First-principles data

formula	space group	functional	result
IrCuZn	P3m1	r2SCAN meta-GGA	unit cell volume (Z = 1) 39.63 Å³
CdAg2TiS4	I-4	HSE06 hybrid DFT	unit cell volume (Z = 2) 377.8 Å³; volume per atom 23.62 Å³
GaO	Imm2	LAK	unit cell volume (8 atoms) 127.2 Å³
CoNi2Zn4	I4/mmm	r2SCAN meta-GGA	unit cell volume 179.9 Å³; number of atoms in the cell 14
Sc6Zn4CdSi	Cmmm	DFT (PBEsol)	unit cell volume (Z = 2) 439.2 Å³
Hf2Nb4Ge3C4	P-6m2	r2SCAN meta-GGA	unit cell volume 183.6 Å³; number of formula units Z 1
Mo	P63/mmc	spline MEAM (force field)	unit cell volume (2 atoms) 30.59 Å³; volume per atom 15.29 Å³
GdFe2	F-43m	PET-OMat-S (machine-learned potential)	unit cell volume (24 atoms) 381.6 Å³